When a rhombohedral La3Mn2Sb3O14(10-14) slab in R-3m (terminated by a half layer of O over 2 O and LaMn2Sb, from the bulk band edges) is calculated with DFT-HSE06, the surface electron affinity is 3.10 eV.
We ran DFT-r2SCAN on an orthorhombic BaMgS2(001) slab in Pnma (13.8 Å slab) (remark: doubtful: the cell's symmetry or starting geometry may have kept it from a lower structure) and found that its surface electron affinity is 3.19 eV.